## NbTa2AsB2 in Amm2, No. 38
HSE06 results
remark: doubtful: this method may have relaxed the cell to another structure than the given one
softest optical mode frequency at q = 0 (negative if unstable): 97.33 cm-1